First-principles data

Q: What does PET-MAD-S 1.6+D3(BJ) (machine-learned potential) give for the barium zinc phosphide Ba2ZnP2 [Ibam]?
A: The cell volume is 554.4 Å³, the number of atoms in the cell is 20 and the volume per atom is 27.72 Å³.

Task: estimate the DFT-r2SCAN result for the cesium silver telluride CsAg5Te3 [P42/mnm].
Answer: cell volume (Z = 4) 1009 Å³ and volume per atom 28.02 Å³

Q: What does r2SCAN+rVV10 give for WMoSe2S2 [P-6m2]?
A: The cell volume is 115.9 Å³ and the number of formula units Z is 1.

Task: estimate the HSEsol result for Cu2SiP2 [I-42d].
Answer: cell volume 309.2 Å³ and number of atoms in the cell 20

Task: estimate the GAM result for PdCu2Cd2 [R-3m].
Answer: cell volume (hexagonal axes, 15 atoms) 256.2 Å³

Task: estimate the revTPSS result for KAg2PS4 [I-42m].
Answer: cell volume (Z = 2) 361.1 Å³

Q: What does DFT-PBEsol give for the niobium zirconium tantalum germanide NbZrTa2Ge2 [I4mm]?
A: The cell volume is 210.9 Å³ and the number of formula units Z is 2.

Task: estimate the SevenNet-l3i5 (machine-learned potential) result for the scandium zinc silicide Sc3Zn2Si4 [C2/m].
Answer: cell volume (Z = 2) 306.7 Å³

Q: What does Stillinger-Weber (force field) give for the cadmium zinc selenide Cd3ZnSe4 [Pmm2]?
A: The cell volume (8 atoms) is 211.0 Å³.

Q: What does PBE+D3 give for Al4As3Sb [P3m1]?
A: The cell volume is 198.2 Å³ and the number of formula units Z is 1.

Q: What does r2SCAN+rVV10 give for CdZnO2 [I-42d]?
A: The cell volume is 218.8 Å³, the number of formula units Z is 4 and the volume per atom is 13.68 Å³.

Q: What does CHGNet 0.3.0 (machine-learned potential) give for intermetallic RbAu [Fm-3m]?
A: The cell volume (Z = 4) is 357.4 Å³ and the volume per atom is 44.68 Å³.